| compound | symmetry | system | theory | remark | result |
|---|---|---|---|---|---|
| rhombohedral Ag3HfF7 | R3m | - | HSE06+BSE | - | lowest direct exciton binding energy 1.388 eV; photon energy of the first optically allowed exciton resonance 2.406 eV |
| cubic MgPd2Sn | Fm-3m | - | r²SCAN | - | elastic tensor component C11 153 GPa; elastic tensor component C12 114 GPa; elastic tensor component C44 67.9 GPa |
| rhombohedral NiTi3V2(PO4)6 | R3 | - | HSE06 | - | max. abs. magnetic moment per V atom (within atomic spheres) 2.31 μ_B; max. abs. magnetic moment per Ni atom (within atomic spheres) 1.74 μ_B |
| PrCuSe2 | P21/c | - | r²SCAN | - | Pr 5d orbital occupancy per atom 1.9; Cu 3d orbital occupancy per atom 9.8; normalized first moment of the occupied Cu 3d projected density of states about the VBM -2.07 eV; Se 4p orbital occupancy per atom 4.7; normalized first moment of the occupied Se 4p projected density of states about the VBM -2.99 eV |
| rhombohedral Mg4CuAg2 | R-3m | - | r²SCAN | - | ε1 at 633 nm -13; imaginary dielectric function ε2(633 nm) 11 |
| LaCoAl4 | Pmma | - | r²SCAN | - | bulk modulus B 90 GPa |
| orthorhombic ScVO3 | Pnma | - | r²SCAN | the magnetic order is undecided | largest local moment 1.48 μ_B; volume magnetization μ0M 0.00 T; E(lowest non-FM order) − E(FM) 0.0 meV per magnetic atom |
| hexagonal Sc6CuIn2 | P-62m | - | r²SCAN | - | volume magnetization μ0M 0.23 T; Fermi-level spin polarization 64 % |
| tetragonal Fe3Pt | I4/mmm | - | r²SCAN | - | ρλ figure of merit along the worst transport axis 9.86 ×10⁻¹⁶ Ω m²; transport spin polarization Pt 53 % |
| thiourea (CH4N2S) | Pnma | - | HSE06+D3 | - | calculated VBM–CBM gap 4.58 eV |
| tetragonal SrNi4Ga2 | I4/mcm | - | r²SCAN | - | average Sr Bader charge 1.31 e; average Ni Bader charge -0.37 e; average Ga Bader charge 0.08 e |
| Sb2O3 | Pccn | (120) surface | r2SCAN+rVV10 | - | γ_surf 0.36 J/m2 |